[r2SCAN and r2SCAN+rVV10] Rb2SiAs2 (Ibam): highest LO frequency of the IR-active modes = 401 cm⁻¹
[DFT-r2SCAN] Cu2O (Cmcm): highest LO frequency of the IR-active modes = 697 cm⁻¹
[r2SCAN+rVV10 and HSE06] Cs2ReCl6 (Fm-3m): highest LO frequency of the IR-active modes = 322 cm⁻¹
[DFT-r2SCAN] Ca2(SO3)2·H2O (Pbcn): highest LO frequency of the IR-active modes = 3441 cm⁻¹
[DFT-r2SCAN] K2ZnSb(SH)S3 (P-1): highest LO frequency of the IR-active modes = 2651 cm⁻¹
[DFT-r2SCAN] BiAuO3 (Pbcm): highest LO frequency of the IR-active modes = 660 cm⁻¹
[DFT-r2SCAN] Ba3Sn2O7 (I4/mmm): highest LO frequency of the IR-active modes = 687 cm⁻¹
[r2SCAN and r2SCAN+rVV10] Ag2MgSiTe4 (I-42m): highest LO frequency of the IR-active modes = 366 cm⁻¹
[r2SCAN+U and HSE06] Sr6InCr(BO3)6 (R-3): highest LO frequency of the IR-active modes = 1352 cm⁻¹
[r2SCAN+U and HSE06] KCuCrF6 (P21/c): highest LO frequency of the IR-active modes = 643 cm⁻¹
[DFT-r2SCAN] Ba3Rh(BO3)3 (R-3): highest LO frequency of the IR-active modes = 1296 cm⁻¹
[DFT-r2SCAN] KMgBO3 (P213): highest LO frequency of the IR-active modes = 1392 cm⁻¹
[r2SCAN and r2SCAN+rVV10] As2Se2S (C2/m): highest LO frequency of the IR-active modes = 345 cm⁻¹
[DFT-r2SCAN] Al2SiS (I-42d): highest LO frequency of the IR-active modes = 501 cm⁻¹
[DFT-r2SCAN] CaLaAlO4 (I4mm): highest LO frequency of the IR-active modes = 778 cm⁻¹
[r2SCAN+U and HSE06] NaFe(SeO4)2 (C2/m): highest LO frequency of the IR-active modes = 996 cm⁻¹
[r2SCAN+U and HSE06] BiCrTeO6 (P-31c): highest LO frequency of the IR-active modes = 715 cm⁻¹
[DFT-r2SCAN] Ba2PdF6 (Cmce): highest LO frequency of the IR-active modes = 563 cm⁻¹
[DFT-r2SCAN] ordered Hg0.5Zn0.5S (Pna21): highest LO frequency of the IR-active modes = 329 cm⁻¹
[DFT-r2SCAN] AuAlS2 (R-3m): highest LO frequency of the IR-active modes = 504 cm⁻¹
[r2SCAN and r2SCAN+rVV10] DySBr (Pmmn): highest LO frequency of the IR-active modes = 345 cm⁻¹
[r2SCAN and r2SCAN+rVV10] Rb2Pd3Se4 (Fddd): highest LO frequency of the IR-active modes = 253 cm⁻¹
[DFT-r2SCAN] SrAg2SiSe2S2 (C2): highest LO frequency of the IR-active modes = 532 cm⁻¹
[DFT-r2SCAN] GeO2 (I-4m2): highest LO frequency of the IR-active modes = 968 cm⁻¹